{"compound": "triclinic C₁₆H₁₂N₂O₈", "space_group": "P1̄, triclinic", "system": "point defect Cl_O, Wyckoff site 2i, x = 0.31, y = 0.17, z = 0.72", "method": "r2SCAN+rVV10 with HSE06 band edges", "unpaired-electron count n_unp at a net charge of +1": 0.00, "unpaired-electron count n_unp at a net charge of 0": 1, "unpaired-electron count n_unp at a net charge of -1": 0.00}
{"compound": "orthorhombic perovskite lead zirconate", "space_group": "Pbam, orthorhombic", "system": "point defect Al_Zr", "method": "r2SCAN with HSE06 band edges", "unpaired-electron count n_unp at a net charge of 0": 1, "unpaired-electron count n_unp at a net charge of -1": 0.00}